DFT results

- bismuth indium selenide BiInSe3 in R3m, two-dimensional structure, 3 ML: PBE+D3(BJ) cleavage energy 0.41 J/m²